Computed values

* lithium cadmium antimonide LiCdSb (P63mc): GGA-PBEsol lowest optical phonon at the zone centre (negative if imaginary) 42.82 cm⁻¹
* Zr-Fe-Ir compound Zr2Fe3Ir (R-3m): r²SCAN mean Bader charge (Zr) 1.46 e, mean Bader charge (Fe) -0.29 e, mean Bader charge (Ir) -2.04 e
* FeSi-type PtAl, +3.6% uniaxial strain along [111], other dimensions held: GGA-PBEsol lowest optical phonon at the zone centre (negative if imaginary) 86.56 cm⁻¹
* rubidium potassium niobium oxide Rb2KNb3O9 (P3m1), at 3 GPa: WC computed band gap 2.49 eV
* magnesium beryllium oxide MgBe3O4 (Pna21): HSE formation energy -2.79 eV/atom
* calcium indium aluminum sulfide CaInAlS4 (Cmcm): HSE computed band gap 2.54 eV
* copper molybdenum selenide Cu2MoSe4 (P-42m), magnesium substituting for copper, in the growth that favours it most: r2SCAN+rVV10 with HSE06 band edges (remark: further charges may be stable) formation energy with Fermi level at valence band top (charge +1) 1.27 eV, formation energy with Fermi level at valence band top (charge -1) 3.52 eV
* AlAs1−xPx (x = 0.0625)/AlxGa1−xAs (x = 0.5) heterostructure, coherently strained to (001)-oriented GaAs: HSE06 + spin-orbit coupling electron barrier from the first layer into the second 0.294 eV, hole barrier from the first layer into the second -0.324 eV, computed first layer's gap 1.987 eV, computed second layer's gap 1.956 eV
* Cu(001) on Ti-ended Ti3AlC2(0001) (312 MAX structure): r2SCAN+rVV10 work of separation 4.21 J/m², work of adhesion (at most twice the metal's surface energy) 4.04 J/m², contact angle 0 degrees, spacing 2.14 Å
* MnGaTeO6 (C2/c): r2SCAN+U mean Bader charge (Mn) 1.93 e, mean Bader charge (Ga) 2.02 e, mean Bader charge (Te) 3.44 e, mean Bader charge (O) -1.23 e
* yttrium titanium tin oxide Y4Ti3SnO14 (R-3m): r2SCAN shifted to the HSE06 gap onset of direct absorption at 1 per μm 4.79 eV, computed onset above band gap 0.02 eV, onset of direct absorption at 10 per μm 4.92 eV, direct absorption at 589 nm 0.00 per μm, efficiency of an ideal solar cell 0.5 μm thick by direct absorption 0.0 %
* La-Au-Ag compound La2AuAg3 (Pmm2), at 4 GPa: BLYP volume 25.0 Å³/atom
* K3MoO(SH)S3 (Pmn21): r2SCAN+rVV10 and r2SCAN largest shear thickness coupling k2 0.9 %, largest clamped film e31f 0.10 C/m², largest harvesting figure 0.21 GPa
* gold indium antimonide Au6InSb (P4/mmm): r²SCAN interband ε2 (0.5 eV) 111, interband ε2 (0.75 eV) 70, interband ε2 (1 eV) 49, interband ε2 (1.25 eV) 40, interband ε2 (1.5 eV) 33, interband ε2 (2 eV) 17
* NaInTeSe (Cc): r2SCAN+rVV10 quadrupole coupling size (In) 150 MHz, highest NQR line (In) 24.9 MHz, field gradient Vzz (Te) -33.0 ×10²¹ V/m², field gradient's asymmetry (Te) 0.76, field gradient Vzz (Se) -21.5 ×10²¹ V/m², field gradient's asymmetry (Se) 0.60
* Pd-Pt-Ag compound Pd2Pt5Ag (Pbam): r²SCAN nearest neighbours (Pd–Ag) 2.75 Å, nearest neighbours (Pd–Pt) 2.75 Å, nearest neighbours (Pt–Pt) 2.75 Å
* Cr2O(PO4) (Pnma): r2SCAN+U largest atomic moment 3.12 μB, magnetisation 0.00 T, lead of parallel spins over the best other order -41 meV per magnetic atom
* ZrP2S6 (P42/m), sulfur vacancy defect, site 4j at 0.18 0.84 0: r2SCAN with HSE06 band edges (remark: From another starting structure this defect rearranged the whole cell, so a lower form exists, its energies are upper limits, and its levels may be wrong) emission width at 300 K (electron capture at charge +1) 0.49 eV
* Zr-Au-Cu compound Zr2AuCu (I4/mmm): GGA-PBEsol (remark: without LO-TO splitting) highest zone-center phonon 219 cm-1
* cesium indium telluride CsInTe2 (I-42d): r²SCAN bulk modulus 16 GPa
* rubidium strontium magnesium bromide Rb2SrMgBr6 (P21/c): r2SCAN+rVV10 shifted to the HSE06 gap onset of direct absorption at 1 per μm 5.66 eV, computed onset above band gap 0.11 eV, onset of direct absorption at 10 per μm 6.34 eV, direct absorption at 589 nm 0.00 per μm, efficiency of an ideal solar cell 0.5 μm thick by direct absorption 0.0 %
* ordered Cd2Si0.5Ge0.5O4 (F-43m), on the lattice of Zn4SiGeO8: r²SCAN static dielectric constant 7.8
* Cr-Co-Pt compound CrCo5Pt6 (Immm): r²SCAN resistivity times mean free path along worst axis 14.4 ×10⁻¹⁶ Ω m², spin polarisation of current 44 %
* titanium tungsten nitride TiW3N4 (P-6m2): r2SCAN-L volume 10.1 Å³/atom